Calculated properties

C6H6IP (P21/m) by HSE06+D3 → volume of the unit cell (Z = 2) 392.5 Å³
GeHfSn$_{2}$Si$_{2}$N$_{8}$ (Pm, No. 6) by PBE → volume of the unit cell (Z = 1) 200.2 Å³, volume per atom 14.30 Å³
Zr2Si (I4/mcm) by PBEsol → volume of the unit cell 226.5 Å³, number of formula units Z 4
chalcocyanite (CuSO$_{4}$) by BEEF-vdW → volume of the unit cell 294.0 Å³, number of atoms in the cell 24, volume per atom 12.25 Å³
hcp Co (P6$_{3}$/mmc, No. 194) by EAM (force field) → volume of the unit cell 22.27 Å³, number of atoms in the cell 2
Pu$_{2}$ClF$_{6}$ (Immm, No. 71) by r2SCAN+U → volume of the unit cell 275.6 Å³, number of formula units Z 2
PtHgSi$_{2}$ (P$\bar{3}$m1, No. 164) by SevenNet-l3i5 (machine-learned potential) → volume of the unit cell 78.98 Å³, number of atoms in the cell 4
VCoGe (P6$_{3}$mc, No. 186) by PBEsol → volume of the unit cell 75.89 Å³, number of atoms in the cell 6
Ag$_{4}$Mg$_{8}$Ga$_{3}$SbSe$_{16}$ (P$\bar{4}$m2, No. 115) by HSEsol → volume of the unit cell 823.4 Å³, number of atoms in the cell 32
La$_{3}$CuO$_{6}$ (P2/m, No. 10) by vdW-DF2 → volume of the unit cell (Z = 1) 161.4 Å³
cubic perovskite TlMnCl$_{3}$ (Pm$\bar{3}$m, No. 221) by SCAN → volume of the unit cell 123.6 Å³, number of atoms in the cell 5
BaSrCu$_{4}$O$_{4}$ (I$\bar{4}$m2, No. 119) by AM05 → volume of the unit cell 308.7 Å³, number of formula units Z 2, volume per atom 15.43 Å³